Calculated properties

PbNb$_2$O$_6$ in Pbcn, no. 60
functional: r²SCAN, harmonic
edge wavenumber ratio ν$_{high}$/ν$_{low}$ for the first gap in the r2SCAN lattice vibration spectrum (1 in the absence of a gap): 1.02
phonon zero-point energy computed with the r2SCAN functional: 62.9 meV/atom
harmonic vibrational entropy at 298 K from r2SCAN: 205.2 J/(mol K)

TiRu$_3$O$_8$ in Immm, no. 71
functional: r²SCAN
S$_{vib}$ at 50 K: 7 J/(mol K)
S$_{vib}$ at 100 K: 35 J/(mol K)
S$_{vib}$ at 200 K: 115 J/(mol K)
S$_{vib}$ at 298 K: 193 J/(mol K)
S$_{vib}$ at 600 K: 368 J/(mol K)
S$_{vib}$ at 1000 K: 514 J/(mol K)

W2Mn3Co in R-3m
functional: r²SCAN
energy above the convex hull: 211 meV/atom
E$_{coh}$ per atom: 4.96 eV/atom
DOS at E$_F$: 0.80 per eV per atom
bare Sommerfeld coefficient: 11.28 mJ/(mol K²)
ρ: 12.85 g/cm³
formation energy with SOC: 0.104 eV/atom

La3Zn2Ga9 in Immm
functional: r²SCAN
energy above the convex hull: 61 meV/atom
E$_{coh}$ per atom: 3.43 eV/atom
DOS at E$_F$: 0.31 per eV per atom
bare Sommerfeld coefficient: 10.1 mJ/(mol K²)
ρ: 6.90 g/cm³

VS$_2$ in R-3m, no. 166
functional: PBEsol+DMFT
electronic specific heat coefficient: 10.686 mJ/(mol K²)

Ba$_3$Sn$_2$ in P4$_3$2$_1$2, no. 96
functional: r²SCAN
S$_{vib}$ at 50 K: 58.5 J/(mol K)
S$_{vib}$ at 100 K: 128.0 J/(mol K)
S$_{vib}$ at 200 K: 209.5 J/(mol K)
S$_{vib}$ at 298 K: 258.0 J/(mol K)
S$_{vib}$ at 600 K: 345.0 J/(mol K)
S$_{vib}$ at 1000 K: 408.5 J/(mol K)

Sc$_2$TeS in R3m, no. 160
functional: r²SCAN
energy above the convex hull: 41 meV/atom
E$_{coh}$ per atom: 5.04 eV/atom
DOS at E$_F$: 0.12 per eV per atom
bare Sommerfeld coefficient: 1.16 mJ/(mol K²)
ρ: 4.91 g/cm³
formation energy with SOC: -1.713 eV/atom

MnCo in P-6m2, no. 187
functional: r²SCAN
lowest optical phonon frequency at Γ (imaginary shown as negative): 213.5 cm-1
orientation-averaged linear thermal expansion coefficient α$_L$(300 K): 8.101 10⁻⁶/K
in-plane (⊥ c) coefficient of linear thermal expansion at 300 K: 6.359 10⁻⁶/K
linear thermal expansion coefficient parallel to the c axis at 300 K: 11.58 10⁻⁶/K
mean Gruneisen parameter ⟨γ⟩ (300 K): 1.928
heat capacity C$_p$ at 300 K: 47.06 J/(mol K)

trippkeite (CuAs$_2$O$_4$)
functional: r²SCAN+U+rVV10, quasi-harmonic to first order, at constant pressure, with the electrons' part, if any
constant-pressure heat capacity C$_p$ at 300 K calculated with r2SCAN+U: 135.8 J/(mol K)

TiPdAu$_2$ in Pmmn, no. 59, (100) surface, 9.4 Å film
functional: PBEsol+DMFT
electronic specific heat coefficient: 9.960 mJ/(mol K²)

Nb$_3$Se$_2$ in Fmmm, no. 69
functional: PBEsol+DMFT
electronic specific heat coefficient: 4.535 mJ/(mol K²)

BaAg2SiSe2S2 in C2
functional: r²SCAN+rVV10
S$_{vib}$ at 50 K: 60.8 J/(mol K)
S$_{vib}$ at 100 K: 135.2 J/(mol K)
S$_{vib}$ at 200 K: 240.8 J/(mol K)
S$_{vib}$ at 298 K: 312.0 J/(mol K)
S$_{vib}$ at 600 K: 445.6 J/(mol K)
S$_{vib}$ at 1000 K: 545.6 J/(mol K)

CuPdIrS4 in Imma
functional: r²SCAN
energy above the convex hull: 25 meV/atom
E$_{coh}$ per atom: 4.29 eV/atom
DOS at E$_F$: 0.12 per eV per atom
bare Sommerfeld coefficient: 2.03 mJ/(mol K²)
ρ: 6.72 g/cm³
formation energy with SOC: -0.445 eV/atom

MoWCo$_8$Pt$_2$ in P-4m2, no. 115, 1 + 1 superlattice
functional: PBEsol+DMFT
electronic specific heat coefficient: 112.12 mJ/(mol K²)

NbCo$_4$Zn in F-43m, no. 216
functional: r²SCAN
energy above the convex hull: 94 meV/atom
E$_{coh}$ per atom: 4.50 eV/atom
DOS at E$_F$: 1.14 per eV per atom
bare Sommerfeld coefficient: 16.14 mJ/(mol K²)
ρ: 8.82 g/cm³

bulk AgZn
functional: r²SCAN
volumetric change from elements to compound: -2.30 %
energy of formation ΔE$_f$: -5.98 kJ/mol
E$_{hull}$ (compound itself excluded from the hull): -0.40 kJ/mol